| crystal | symmetry | functional | result | experiment |
|---|---|---|---|---|
| LiAgTcCl₆ | P3̄1c, trigonal | DFT-r2SCAN | hole mass (in the ab plane) 3.7 m_e; hole mass (along c) 1.6 m_e | - |
| CdGeP₂ chalcopyrite | - | DFT-r2SCAN | hole mass (in the ab plane) 0.47 m_e; hole mass (along c) 0.22 m_e | - |
| Ba2UO2N2 | I4/mmm | DFT-r2SCAN | hole mass (in the ab plane) 0.33 m_e | - |
| Ba3BiN | P63/mmc | r2SCAN+rVV10 | hole mass (in the ab plane) 0.47 m_e; hole mass (along c) 0.18 m_e | - |
| Cs₂RaBr₄ | I4̄2d, tetragonal | r2SCAN+rVV10 | hole mass (in the ab plane) 11 m_e; hole mass (along c) 1.7 m_e | - |
| C₆H₆Br₂Cl₂CuN₄ | C2/c, monoclinic | r2SCAN+rVV10 | hole mass (along a) 2.2 m_e; hole mass (along b) 15 m_e; hole mass (along c) 35 m_e | - |
| Y₂O₂(SO₄) | I4̄2m, tetragonal | DFT-r2SCAN | hole mass (in the ab plane) 2.1 m_e; hole mass (along c) 43 m_e | - |
| Zn₃Ta₂O₈ | C2/c, monoclinic | DFT-r2SCAN | hole mass (along b) 3.2 m_e; hole mass (at 7° from a) 4.7 m_e; hole mass (at 7° from the normal to the ab plane) 15 m_e | - |
| PaMo₂O₈ | Cm, monoclinic | DFT-r2SCAN | hole mass (along b) 4.2 m_e; hole mass (at 13° from [101]) 14 m_e | - |
| K₃Sc₂MoO₆ | C2/m, monoclinic | r2SCAN+U | hole mass (along b) 2.8 m_e; hole mass (along a) 2.9 m_e | - |
| KTl₂MnBr₆ | P1̄, triclinic | r2SCAN+U+rVV10 | hole mass (at 16° from the normal to the bc plane) 1.5 m_e; hole mass (at 16° from [10−1]) 2.8 m_e; hole mass (at 14° from [1−11]) 5.7 m_e | - |
| CaCm2S4 | I-42d | DFT-r2SCAN | hole mass (in the ab plane) 0.43 m_e; hole mass (along c) 2.9 m_e | - |
| Bi₃Mn₂O₇ | P2₁, monoclinic | r2SCAN+U | hole mass (along b) 2.1 m_e; hole mass (along a) 3.1 m_e; hole mass (normal to the ab plane) 48 m_e | - |
| Ho(OH)₂Cl | P2₁/m, monoclinic | r2SCAN+rVV10 | hole mass (at 6° from a) 0.74 m_e; hole mass (along b) 3.5 m_e; hole mass (at 6° from the normal to the ab plane) 3.6 m_e | - |
| CoTcF6 | R-3 | r2SCAN+U | hole mass (in the ab plane) 6.5 m_e; hole mass (along c) 6.9 m_e | - |
| Na₃PrTb₂Te₆ | C2/m, monoclinic | r2SCAN+rVV10 | hole mass (along a) 0.41 m_e; hole mass (along b) 0.41 m_e; hole mass (normal to the ab plane) 2.0 m_e | - |
| CsRbGeSe₂S | C2/m, monoclinic | r2SCAN+rVV10 | hole mass (along b) 1.2 m_e; hole mass (at 16° from c) 3.4 m_e; hole mass (at 16° from the normal to the bc plane) 6.3 m_e | - |
| ErCo(CN)₆·4H₂O | Cmcm, orthorhombic | r2SCAN+rVV10 | hole mass (along a) 2.9 m_e; hole mass (along c) 3.1 m_e; hole mass (along b) 23 m_e | - |
| PbSnTe₂ | R3̄m, rhombohedral | r2SCAN+rVV10 | hole mass (in the ab plane) 0.086 m_e; hole mass (along c) 0.076 m_e | Pb0.50Sn0.50Te (alloy): hole mass 0.385 m_e (4.5e+20 carriers per cm³, 77 K, electric susceptibility mass, p-type, infrared reflectivity) |
| CuNi₃O₄ | Cmmm, orthorhombic | r2SCAN+U | hole mass (along b) 0.54 m_e; hole mass (along c) 2.1 m_e; hole mass (along a) 2.3 m_e | - |
| CsNpBr₆ | C2/c, monoclinic | r2SCAN+rVV10 | hole mass (along b) 6.7 m_e; hole mass (at 3° from the normal to the ab plane) 11 m_e; hole mass (at 3° from a) 16 m_e | - |
| RbKTcBr6 | P-31c | r2SCAN+rVV10 | hole mass (in the ab plane) 22 m_e; hole mass (along c) 5.7 m_e | - |
| alpha-SrGe(PO₄)₂ | - | DFT-r2SCAN | hole mass (at 28° from the normal to the ab plane) 1.4 m_e; hole mass (along b) 1.8 m_e; hole mass (at 28° from a) 10 m_e | - |
| Fr2TeS2 | Cmc21 | r2SCAN+rVV10 | hole mass (along a) 3.1 m_e; hole mass (along c) 3.2 m_e; hole mass (along b) 6.5 m_e | - |
| KNiAsO₄·H₂O | Pmn2₁, orthorhombic | r2SCAN+U | hole mass (along a) 2.7 m_e; hole mass (along c) 31 m_e | - |
| AgGa5S8 | P-42m | DFT-r2SCAN | hole mass (in the ab plane) 0.83 m_e | - |
| TlClO₃ | R3m, rhombohedral | DFT-r2SCAN | hole mass (in the ab plane) 6.6 m_e; hole mass (along c) 2.4 m_e | - |
| RbHgFe2Br8 | P-1 | r2SCAN+U+rVV10 | hole mass (at 2° from a) 13 m_e | - |
| C₁₆H₁₈ClNO | P1̄, triclinic | r2SCAN+rVV10 | hole mass (at 11° from a) 6.6 m_e; hole mass (at 13° from the normal to the ac plane) 42 m_e | - |
| KAtBr₂ | R3̄m, rhombohedral | r2SCAN+rVV10 | hole mass (in the ab plane) 2.7 m_e; hole mass (along c) 2.4 m_e | - |
| C6H8K2O8 | P21/c | r2SCAN+rVV10 | hole mass (along b) 3.4 m_e; hole mass (at 3° from c) 4.3 m_e; hole mass (at 3° from the normal to the bc plane) 44 m_e | - |
| C₂₆H₃₀N₄O₉ | C2, monoclinic | r2SCAN+rVV10 | hole mass (along b) 12 m_e | - |